Calculated properties

crystal & space group & case & theory & remark & result \\
\hline
CsClF$_2$ & #58 & - & r²SCAN & - & Cs 5p PDOS per atom integrated over occupied states 6.0; occupied Cs 5p band centre relative to the VBM -5.36 eV; Cl 3p PDOS per atom integrated over occupied states 4.6; occupied Cl 3p band centre relative to the VBM -1.71 eV; F 2p PDOS per atom integrated over occupied states 5.5; occupied F 2p band centre relative to the VBM -2.39 eV \\
GaAlAsN & #26 & - & PET-OMAD-S (machine-learned potential) & - & modulus of rigidity (Hill average) 58.22 GPa; E$_{Hill}$ 148.3 GPa; ν$_{VRH}$ 0.274; empirical Vickers hardness estimate 8.791 GPa; longitudinal wave speed c$_L$ in a polycrystal 6.216 km s⁻¹; polycrystalline transverse sound velocity 3.469 km s⁻¹ \\
Fm-3m Ac(100) on R-3m NaInSe2(10-14) & - & - & r²SCAN+rVV10 & - & minimum distance across the interface d$_{min}$ 3.20 Å; interfacial dipole -1.22 eV \\
GeHfO$_4$ & #38 & - & PBEsol & doubtful & mean NN distance 1.787 Å; cell parameter along the b axis 5.988 Å \\
Pd$_5$AuBi$_4$ & #79 & - & r²SCAN & - & DOS at E$_F$ with SOC 0.40 per eV per atom \\
1T-HfS$_2$ & - & - & r²SCAN+D4 & - & rigidity modulus 24 GPa; Young modulus 59 GPa \\
C6H16Br4Cu2N2 & P21/c & - & r²SCAN+rVV10 & - & phonon free energy at 50 K 213 meV/atom; phonon free energy at 100 K 211 meV/atom; phonon free energy at 200 K 201 meV/atom; phonon free energy at 298 K 188 meV/atom; phonon free energy at 600 K 126 meV/atom; phonon free energy at 1000 K 7 meV/atom \\
Al3In2N5 & Immm & on the lattice of Sc3In2N5 & PBEsol & - & average electron effective mass 0.12 mₑ \\
SrMg$_5$Bi$_4$ & #164 & - & HSE06 + SOC & - & undoped conductivity σ along lattice vector a divided by scattering time τ at 300 K 1.2 ×10¹⁸ per Ω m s; undoped conductivity σ along lattice vector a divided by scattering time τ at 600 K 4.4 ×10¹⁸ per Ω m s; undoped conductivity σ along lattice vector a divided by scattering time τ at 900 K 8.9 ×10¹⁸ per Ω m s; σ$_c$/τ (undoped, 300 K) 1.9 ×10¹⁸ per Ω m s; σ$_c$/τ (undoped, 600 K) 4.1 ×10¹⁸ per Ω m s; σ$_c$/τ (undoped, 900 K) 6.3 ×10¹⁸ per Ω m s \\
NaH$_3$Se$_2$O$_6$ & #14 & - & r²SCAN & - & elastic constant C$_{11}$ 29.1 GPa; elastic constant C$_{12}$ 21.0 GPa; elastic constant C$_{13}$ 18.5 GPa; elastic constant C$_{22}$ 31.2 GPa; elastic constant C$_{23}$ 7.7 GPa; elastic constant C$_{33}$ 38.2 GPa \\
Al2(CN2)3 & R-3c & Si on N's site & r²SCAN with HSE06 band edges & further charges may be stable & emission FWHM at 300 K for hole capture in charge state -1 0.63 eV \\
Gd2Rh2Cd & Immm & - & r²SCAN & - & bare intraband plasma frequency ħω_p 3.88 eV; unscreened plasma energy (minimum over polarisation directions) 3.55 eV; ħω of the lowest plasmon 11.85 eV; solar absorptance α$_s$ (opaque) 45 %; visible light transmission (VLT) through a 10 nm film 28 %; width of the energy range where the principal components of Re ε differ in sign 0.00 eV \\